Computed values

We ran HSE06 on HgAl2Se2 (space group P-6m2) and found that its theoretical E_gap is 1.8 eV.